Calculated properties

According to DFT (PBEsol), tetragonal Cu3Pd (I4/mmm, No. 139) has a cell volume of 97.63 Å³ and a number of formula units Z of 2.